Simulation summary

- Al5 Co1 Ru4 (P4/mmm): DFT (r2SCAN) unit cell volume 129.1 Å³, number of atoms in the cell 10
- BaNi2V2O8 (R-3): r2SCAN+rVV10 unit cell volume (hexagonal axes, 39 atoms) 479.7 Å³
- B4 Ga1 P5 (Cm): GFN1-xTB (tight binding) unit cell volume (Z = 2) 277.0 Å³
- Pd3As (I-4): DFT-PBE unit cell volume 501.4 Å³, number of formula units Z 8, volume per atom 15.67 Å³
- Al1 Ni2 Si1 (P4/mmm): DFT (r2SCAN) unit cell volume 45.12 Å³, number of formula units Z 1
- antifluorite Na$_2$Te: optB88-vdW unit cell volume 385.3 Å³, number of atoms in the cell 12
- Sc4 Zr1 (Cmmm): DFT (r2SCAN) unit cell volume 244.3 Å³, number of atoms in the cell 10, volume per atom 24.43 Å³
- B1 C1 Ga1 (P$\bar{6}$m2): DFT (LDA) (remark: doubtful: it relaxed to a cell whose proportions differ from the given one's by over 8%) unit cell volume (Z = 1) 30.34 Å³
- Zn4N (Pm-3m): hybrid DFT (HSE06) unit cell volume (Z = 1) 71.71 Å³, volume per atom 14.34 Å³
- Mo2 S1 Se2 Te1 (P3m1): rVV10 unit cell volume 130.4 Å³, number of formula units Z 1
- TaNbO5 (Cm): PET-OMat-S (machine-learned potential) unit cell volume (Z = 2) 262.4 Å³
- HfZrC2 (P4/mmm): DFT-PBE unit cell volume 51.24 Å³, number of atoms in the cell 4